First-principles data

* Sr₄Sb₃ (space group No. 220), Mössbauer signal from 121Sb nuclei: r2SCAN+rVV10 isomeric shift of Sb referred to InSb 0.99 mm/s, signed quadrupole coupling constant (QCC) of Sb -2.07 mm/s, electric field gradient V_zz at Sb 4.71 ×10²¹ V/m², quadrupole asymmetry parameter for antimony 0.00
* HfNbNi₁₄ (space group No. 123): r2SCAN + SOC magnetocrystalline anisotropy (MCA) 0.039 meV per magnetic atom, hardness parameter κ 1.16, BH_max limit 25 kJ/m³, spin part of the magnetisation 0.36 T
* La₂(SeO₃)₃ (space group No. 62), at 300 K: r²SCAN phonon thermal conductivity along the a axis 1.1 W/m·K, κ_L,b 0.88 W/m·K, phonon thermal conductivity parallel to c 1.2 W/m·K
* La₃Mg₃IrPt₂ (space group No. 189): r²SCAN elastic stiffness constant C11 99.3 GPa, elastic stiffness constant C12 58.0 GPa, elastic stiffness constant C13 66.9 GPa, elastic stiffness constant C33 116 GPa, elastic stiffness constant C44 35.3 GPa
* Cs3PmTm2Te6 (space group C2/m): HSE (remark: 4f levels left out) theoretical band-gap energy 1.89 eV
* Pb₆B₁₀O₂₁ (space group No. 2), thallium substituting for lead (Tl_{Pb}), site 2i at 0.34 0.14 0.7: HSE (+/-) transition level above the valence band 1.32 eV, (+/-) transition level below the conduction band 3.04 eV
* ErCoSi₂ (space group No. 63): r²SCAN absorption cross section per unit volume of a small sphere in water from 400 to 700 nm 17 μm²/μm³, absorption cross section per unit volume of a small sphere in water from 700 to 1350 nm 7.8 μm²/μm³
* interface between Rh (001) and KCl (001) (rock salt type): r2SCAN+rVV10 interface distance d_int 2.20 Å